DFT results

Hf<sub>4</sub>C<sub>2</sub>Te (No. 166) by DFT-r2SCAN → ρλ along the worst axis 33.9 ×10⁻¹⁶ Ω m²
barium aluminum phosphide Ba<sub>4</sub>AlP<sub>4</sub> (No. 137) by r²SCAN+rVV10 → ρλ along the worst axis 47.0 ×10⁻¹⁶ Ω m², current spin polarisation P -80 %
CaCuAs2 (Pnma) by DFT-r2SCAN → ρλ along the worst axis 43.3 ×10⁻¹⁶ Ω m²
Pd-Pt-Ag compound Pd<sub>2</sub>PtAg<sub>9</sub> (No. 123) by DFT-r2SCAN → ρλ along the worst axis 11.4 ×10⁻¹⁶ Ω m²
copper gold germanide Cu<sub>4</sub>Au<sub>4</sub>Ge (No. 139) by DFT-r2SCAN → ρλ along the worst axis 12.9 ×10⁻¹⁶ Ω m²
HfNi9Ga2 (P4/mmm) by DFT-r2SCAN → ρλ along the worst axis 28.5 ×10⁻¹⁶ Ω m², current spin polarisation P 8 %
manganese cobalt phosphide Mn<sub>3</sub>CoP<sub>4</sub> (No. 6) by DFT-r2SCAN → ρλ along the worst axis 155 ×10⁻¹⁶ Ω m²
Sc-Pd-Ga compound ScPd<sub>4</sub>Ga (No. 12) by DFT-r2SCAN → ρλ along the worst axis 16.3 ×10⁻¹⁶ Ω m²